Crystal & Symmetry & System & Theory & Remark & Result \\
\hline
scheelite SrWO$_4$ & - & point defect Nd$_{Sr}$, Δμ at the growth limit of lowest defect ΔH$_f$ & r2SCAN with HSE06 band edges & further charges may be stable & formation energy with Fermi level at valence band top (charge +1) -4.15 eV; formation energy with Fermi level at valence band top (charge 0) 0.50 eV \\
Li$_2$CN$_2$ & I4/mmm & point defect Mg$_{Li}$, Δμ at the growth limit of lowest defect ΔH$_f$ & r2SCAN with HSE06 band edges & further charges may be stable & formation energy with Fermi level at valence band top (charge +1) -2.00 eV; formation energy with Fermi level at valence band top (charge -1) 6.64 eV \\